Q: What does DFT-HSE06 give for Nb2NiAl3 [R-3m]?
A: The density of states within about 0.2 eV of the Fermi energy is 0.415 states/eV per atom, the isotropic shear modulus μ (Hill approximation) is 119.8 GPa, the Hill-averaged Young's modulus is 291.2 GPa, the elastic modulus C11 is 324.1 GPa, the elastic modulus C12 is 73.33 GPa and the elastic modulus C13 is 100.5 GPa.

Task: estimate the GAM result for MoWN [Imma, orthorhombic].
Answer: density of states within about 0.2 eV of the Fermi energy 0.546 states/eV per atom

Task: estimate the DFT-r2SCAN result for PtPd3P [C2/m] (-1% biaxial strain in the (001) plane).
Answer: density of states within about 0.2 eV of the Fermi energy 0.400 states/eV per atom, E_strain 3.238 meV/atom and mean in-plane stress (negative in compression) -3.616 GPa

Q: What does DFT (LDA) give for AlHgAg₂Sc₄ [R3̄m, rhombohedral] (in the unit cell of Sc₄Ag₂ZnAl)?
A: The density of states within about 0.2 eV of the Fermi energy is 0.911 states/eV per atom.

Task: estimate the DFT-PBEsol result for YPt5Al2 [I4/mmm].
Answer: density of states within about 0.2 eV of the Fermi energy 0.213 states/eV per atom, isotropic shear modulus μ (Hill approximation) 77.74 GPa, Hill-averaged Young's modulus 206.0 GPa, elastic modulus C11 280.6 GPa, elastic modulus C12 153.0 GPa and elastic modulus C13 158.5 GPa

Q: What does DFT-PBEsol give for Mo₃NbHf [R3m, rhombohedral]?
A: The density of states within about 0.2 eV of the Fermi energy is 0.666 states/eV per atom, the isotropic shear modulus μ (Hill approximation) is 83.69 GPa, the Hill-averaged Young's modulus is 222.3 GPa, the elastic modulus C11 is 320.3 GPa, the elastic modulus C12 is 167.9 GPa and the elastic modulus C13 is 171.8 GPa.

Task: estimate the DFT-HSE06 result for InZrSeS [R3m, rhombohedral].
Answer: density of states within about 0.2 eV of the Fermi energy 0.413 states/eV per atom and Fermi-surface average of v_F 5.391 10⁵ m/s

Q: What does DFT-r2SCAN give for SnZn₂CaSi [I4̄m2, tetragonal]?
A: The density of states within about 0.2 eV of the Fermi energy is 0.153 states/eV per atom, the Drude plasma energy ħω_p averaged over directions is 5.368 eV, the bare in-plane plasma frequency ω_p,ab is 6.441 eV, the c-axis Drude plasma frequency is 1.869 eV, the directionally averaged resistivity–mean free path product is 19.26 10⁻¹⁶ Ω m² and the bulk resistivity × MFP, basal plane is 13.52 10⁻¹⁶ Ω m².

Task: estimate the r2SCAN+rVV10 result for InAu₄ [Imma, orthorhombic] (in the unit cell of Pt₄In) (remark: doubtful).
Answer: density of states within about 0.2 eV of the Fermi energy 0.285 states/eV per atom

Q: What does HSE12s give for Ca2Pt2GaSn3 [Cm] (at 0.5 GPa)?
A: The density of states within about 0.2 eV of the Fermi energy is 0.287 states/eV per atom.

Q: What does WC give for Ru₅TaSi₄ [P4/mmm, tetragonal] (under 4 GPa)?
A: The density of states within about 0.2 eV of the Fermi energy is 0.362 states/eV per atom.

Q: What does DFT-r2SCAN give for Ni₄CoMn [Pmm2, orthorhombic] (under 20 GPa)?
A: The density of states within about 0.2 eV of the Fermi energy is 0.834 states/eV per atom, the spin polarization around the Fermi energy is -65.47 % and the largest local magnetic moment (spin contribution) is 3.425 Bohr magnetons.

Task: estimate the DFT-r2SCAN result for the (010) face of Cu₂Mg₂Ca [Cmc2₁, orthorhombic] (9.0 Å thick film) (remark: doubtful).
Answer: density of states within about 0.2 eV of the Fermi energy 0.510 states/eV per atom

Task: estimate the DFT-HSE06 result for the (100) surface of CoSi [Pnma] (5.3 Å film).
Answer: density of states within about 0.2 eV of the Fermi energy 0.222 states/eV per atom, spin polarization around the Fermi energy 35.12 % and largest local magnetic moment (spin contribution) 1.549 Bohr magnetons

Task: estimate the DFT-HSE06 result for the (110) face of Cu₄Pt₅Co [P4/mmm, tetragonal] (7.7 Å thick film).
Answer: density of states within about 0.2 eV of the Fermi energy 0.310 states/eV per atom, spin polarization around the Fermi energy 0.36 % and largest local magnetic moment (spin contribution) 2.489 Bohr magnetons

Task: estimate the DFT-r2SCAN result for Pt₄Ti₃ [I4/mmm, tetragonal].
Answer: density of states within about 0.2 eV of the Fermi energy 0.705 states/eV per atom

Q: What does r2SCAN+SOC give for Mo₃V₅ [P4/mmm, tetragonal]?
A: The density of states within about 0.2 eV of the Fermi energy is 1.043 states/eV per atom.

Task: estimate the vdW-DF-C09 result for AlTe [Fm3̄m, cubic] (under uniaxial strain of -1.5% in the [001] direction).
Answer: density of states within about 0.2 eV of the Fermi energy 0.447 states/eV per atom, Fermi-surface average of v_F 9.593 10⁵ m/s, E_strain 2.053 meV/atom and σ_uniaxial (tensile > 0) -1.783 GPa

Task: estimate the DFT-r2SCAN result for ZrIr6Al [P4/mmm].
Answer: density of states within about 0.2 eV of the Fermi energy 0.807 states/eV per atom, isotropic shear modulus μ (Hill approximation) 132.1 GPa, Hill-averaged Young's modulus 344.9 GPa, elastic modulus C11 394.6 GPa, elastic modulus C12 242.3 GPa and elastic modulus C13 246.1 GPa

Q: What does r2SCAN+SOC give for the (10-10) surface of Zr3Ir2RhAl3 [P-62m] (6.1 Å film)?
A: The density of states within about 0.2 eV of the Fermi energy is 0.679 states/eV per atom.

Task: estimate the DFT-PBEsol result for SnLa₃O [Pm3̄m, cubic].
Answer: density of states within about 0.2 eV of the Fermi energy 0.861 states/eV per atom, isotropic shear modulus μ (Hill approximation) 39.86 GPa, Hill-averaged Young's modulus 102.3 GPa, elastic modulus C11 141.5 GPa, elastic modulus C12 47.08 GPa and elastic modulus C44 35.60 GPa

Q: What does DFT (LDA) give for Li₂Ge [Cmcm, orthorhombic]?
A: The density of states within about 0.2 eV of the Fermi energy is 0.214 states/eV per atom.

Task: estimate the DFT-PBEsol result for IrCoRuNb [F4̄3m, cubic].
Answer: density of states within about 0.2 eV of the Fermi energy 1.933 states/eV per atom, Fermi-surface average of v_F 1.966 10⁵ m/s, spin polarization around the Fermi energy -26.32 % and largest local magnetic moment (spin contribution) 0.862 Bohr magnetons

Task: estimate the optB88-vdW+SOC result for MnIn [P6/mmm].
Answer: density of states within about 0.2 eV of the Fermi energy 1.185 states/eV per atom, largest local magnetic moment (spin contribution) 3.042 Bohr magnetons and largest magnitude of the atomic orbital moment μ_L 0.013 Bohr magnetons